Computed values

r2SCAN+rVV10 with HSE06 band edges gives Br at the Se position in Rb<sub>2</sub>Se<sub>2</sub> (space group P-62m, hexagonal) (Wyckoff position 4h (1/3, 2/3, 0.2), at the chemical potential limit that most favours the defect) (remark: further charges may be stable) a ΔE<sub>f</sub>(q = +1) with the Fermi energy at the VBM of 0.54 eV, a ΔE<sub>f</sub>(q = 0) with the Fermi energy at the VBM of 0.51 eV and a ΔE<sub>f</sub>(q = -1) with the Fermi energy at the VBM of 1.57 eV.
GW (G0W0@HSE06) gives CdSnSbAs (space group Cc, monoclinic) a theoretical minimum direct energy gap of 0.16 eV, a quasiparticle renormalization factor Z at the VBM of 0.75 and a renormalisation factor Z at the conduction-band minimum of 0.76.
r2SCAN+rVV10 predicts that AgGa<sub>2</sub>Se<sub>4</sub> (space group P-42m, tetragonal) has a L* of 46, an a* of 0.00, a CIELAB b* (+ yellow, − blue) of -8 and a C*<sub>ab</sub> of 8.
DFT (r2SCAN) predicts that the (110) ZrTi<sub>7</sub>N<sub>8</sub> surface (space group Fm-3m, cubic) (top layer half a layer of Ti<sub>4</sub>N<sub>4</sub>, then ZrTi<sub>3</sub>N<sub>4</sub>) has a workfunction of 3.60 eV.
r2SCAN+rVV10 predicts that spinel CdSc<sub>2</sub>Se<sub>4</sub> has a single-crystal elastic constant C11 of 82.8 GPa, a single-crystal elastic constant C12 of 58.8 GPa and a single-crystal elastic constant C44 of 30.2 GPa.
optB88-vdW predicts that the (001) Zr<sub>4</sub>Al surface (space group I4/m, tetragonal) (t<sub>film</sub> = 6.4 Å) has a DOS near E<sub>F</sub> (about ±0.2 eV) of 1.213 states/eV per atom.
TM predicts that D022 niobium trialuminide (space group I4/mmm, tetragonal) has a ΔH<sub>f</sub> of -0.44 eV/atom.
hybrid DFT (HSE06) gives Sc<sub>5</sub>Cu<sub>4</sub>Al (space group P4/mmm, tetragonal) (+4.5% [100] uniaxial strain, lateral dimensions fixed) a DOS near E<sub>F</sub> (about ±0.2 eV) of 0.556 states/eV per atom, an energy relative to the unstrained structure of 13.48 meV atom⁻¹ and a uniaxial stress (+ tensile, − compressive) of 5.075 GPa.
DFT (r2SCAN) predicts that Mg<sub>4</sub>Rh<sub>2</sub>Ag (space group R-3m, rhombohedral) has an average volume of magnesium atoms by Bader partitioning of 6.6 Å^3, an average volume of rhodium atoms by Bader partitioning of 36.4 Å^3 and an average volume of silver atoms by Bader partitioning of 22.6 Å^3.
DFT (r2SCAN) gives ZnCrN<sub>2</sub> (space group I-42d, tetragonal) a (ρλ)_max (worst transport axis) of 181 ×10⁻¹⁶ Ω m² and a transport spin polarization of 100 %.
r2SCAN+rVV10 with HSE06 band edges gives Nb(110) on a Mg-terminated KMgF<sub>3</sub>(001) substrate a Schottky barrier Φ<sub>n</sub> of 3.30 eV.
vdW-DF2 gives a neutral vacant O site (site 1 of 7) in Ba<sub>2</sub>Zr<sub>6</sub>O<sub>13</sub> (space group C2/m, monoclinic) (42-atom host supercell) a DOS near E<sub>F</sub> (about ±0.4 eV) of 0.151 states/eV per atom.
DFT (r2SCAN) gives Cu (copper) (space group Fm-3m, cubic) (+1% strain applied along the [001] axis) a basal-plane resistivity due to electron-phonon scattering at 300 K of 1.691 μΩ cm, a ρ<sub>c</sub> (phonon-limited, 300 K) of 1.683 μΩ cm, an electron-phonon coupling constant λ of 0.126 and an electron mean free path at 300 K of 40.46 nm. Experimentally, unstrained Cu (Fm-3m) has an electron–phonon coupling constant of 0.13 (average over Fermi surface). Experimentally, unstrained Cu (fcc, Fm-3m) has a resistivity of 1.72 μΩ cm (293 K) and a resistivity of 1.7 μΩ cm (293 K).
r2SCAN+U+rVV10 shifted to the HSE06 gap gives KMnVBr<sub>6</sub> (space group C2/c, monoclinic) a theoretical excess of the optical onset over the energy gap of 0.13 eV, an optical absorption edge at 10 μm⁻¹ (direct transitions only) of 4.48 eV, a coefficient of direct absorption for 589 nm light of 0.00 per μm and a theoretical maximum power conversion efficiency of a 0.5 μm thick solar cell from direct absorption of 12.8 %.
hybrid DFT (HSE06) predicts that a vacancy–Al defect pair (Va<sub>O</sub>–Al<sub>Hf</sub>) in HfZrO<sub>4</sub> (HZO) (space group Pc, monoclinic) (ordered alloy phase) (remark: shallow levels aren't counted) has a highest thermodynamically stable charge state of 2 e and a lowest stable charge state of -3 e.
MACE-MPA-0 (machine-learned potential) predicts that CdRuNi<sub>2</sub>C (space group P4/mmm, tetragonal) has a ΔH<sub>f</sub> of 0.13 eV/atom.